Q: What does r²SCAN give for the Heusler Fe$_2$MnSi (1 0 0) surface (terminated by 2 Fe over MnSi)?
A: The work function φ is 4.27 eV.

Task: estimate the r²SCAN result for CrNiSb2 (space group P-3m1).
Answer: spectral extent of optical hyperbolicity 0.00 eV and average interband contribution to Im(ε) in the 800–2500 nm range 38

Q: What does r2SCAN+U give for ZnCr$_2$PaO$_8$ (space group F222)?
A: The formation energy relative to the convex hull is 181 meV per atom, the crystal density is 5.87 g cm⁻³ and the formation energy with SOC is -2.339 eV per atom.

Q: What does r²SCAN give for Sb$_2$SiO$_5$ (space group Cmc2$_1$)?
A: The vertical energy gap from the conduction band edge to the next band up is 0.36 eV, the minimum energy spacing between the highest and second-highest valence bands near the band edge is 0.13 eV, the effective hole mass m$_h$* along the direction of smallest mass is 2.39 m₀, the maximum eigenvalue of the hole effective-mass tensor is 10.03 m₀, the magnitude of the exchange splitting of the valence band edge is 0.00 eV and the splitting between the top two valence bands at the VBM is 0.30 eV.

Task: estimate the r2SCAN+rVV10 result for a sheet of AgCrO3F (space group C2/m) (2 layers).
Answer: energy of cleavage 0.62 J m⁻²

Task: estimate the r²SCAN result for CaRh$_6$Zn$_5$ (space group Immm).
Answer: real part ε$_1$ of the complex permittivity for 633 nm light -2.1 and imaginary dielectric function ε$_2$(633 nm) 14

Task: estimate the r²SCAN result for Ca$_3$Pd$_4$Al$_4$ (space group Immm).
Answer: shortest Pd–Al bond length 2.60 angstrom and shortest Ca–Pd bond length 3.02 angstrom

Task: estimate the HSE result for the La$_{In}$ defect in LaInGeS$_4$ (space group P2$_1$) (remark: further charges may be stable).
Answer: (+2/0) thermodynamic transition level above the valence band edge 1.24 eV and (+2/0) thermodynamic transition level below the conduction band edge 0.93 eV

Q: What does r2SCAN+rVV10 give for La$_3$CBr$_5$ (space group C2/c)?
A: The m*$_{DOS}$ (electrons) is 1.3 m₀, the N$_c$ at room temperature is 3.8e+19 cm⁻³, the gap to the next-higher conduction band is 0.03 eV, the effective hole mass is 9.6 m₀, the hole DOS mass m$_{dh}$ is 8.7 m₀ and the effective density of states in the valence band at room temperature is 6.5e+20 cm⁻³.

Task: estimate the r²SCAN result for C$_4$H$_4$N$_8$O$_2$ (space group P2$_1$/c) (ε_[001] = -1.2%, uniaxial).
Answer: m$_e$* 5.10 m₀

Task: estimate the r²SCAN result for CuGePSe (space group R3m).
Answer: bulk modulus B$_0$ 78 GPa

Q: What does r²SCAN give for GdNbO4 (space group C2/c)?
A: The formation energy relative to the convex hull is 0.0 meV per atom, the crystal binding energy relative to isolated atoms is 7.05 eV per atom and the crystal density is 6.85 g cm⁻³.

Task: estimate the r2SCANh, of the electrons alone, at long wavelengths result for Sr$_2$CaWO$_6$ (space group Pmmn).
Answer: optical anisotropy Δn 0.034 and refraction index 1.941

Task: estimate the r²SCAN result for Ni5SnSb (space group P4/mmm).
Answer: PDOS(E$_F$) of nickel 3d orbitals per eV per atom of Ni 0.50, PDOS(E$_F$) of tin 5s orbitals per eV per atom of Sn 0.017, PDOS(E$_F$) of tin 5p orbitals per eV per atom of Sn 0.37, PDOS(E$_F$) of antimony 5s orbitals per eV per atom of Sb 0.065 and PDOS(E$_F$) of antimony 5p orbitals per eV per atom of Sb 0.20

Task: estimate the HSE result for Be$_2$B$_2$PN$_5$ (space group C2).
Answer: calculated minimum direct band gap 5.23 eV, crystal density 3.39 g cm⁻³ and formation energy ΔE$_{cp}$ relative to the most competing phases 103 meV per atom

Q: What does r2SCAN+rVV10 give for amorphous Ge40As21Te39 (remark: a learned potential made the glass; this method failed its lab check; its conductivities tend to be low)?
A: The κ$_{AF}$ at room temperature is 0.166 W/m-K and the D$_{th}$ at room temperature is 0.122 mm²/s.